Computed values

We ran r2SCAN with HSE06's shift on amorphous (ZrO2)0.974(La2O3)0.026 (remark: a learned potential made the glass) and found that its theoretical Eg (Tauc) is 5.016 eV and its refractive index at a wavelength of 633 nm is 2.202.
We ran r2SCAN with HSE06's shift on In<sub>0.46</sub>Sn<sub>0.27</sub>Ga<sub>0.14</sub>Zn<sub>0.13</sub>O<sub>x</sub> glass (remark: a learned potential made the glass) and found that its theoretical Eg (Tauc) is 2.187 eV and its refractive index at a wavelength of 633 nm is 2.080.
We ran r2SCAN with HSE06's shift on amorphous (HfO2)0.844(Al2O3)0.156 (remark: a learned potential made the glass) and found that its theoretical Eg (Tauc) is 5.56 eV and its refractive index at a wavelength of 633 nm is 2.003.
We ran r2SCAN with HSE06's shift on amorphous (SiO2)0.667(Al2O3)0.213(Li2O)0.12 (remark: a learned potential made the glass) and found that its theoretical Eg (Tauc) is 6.542 eV and its refractive index at a wavelength of 633 nm is 1.511.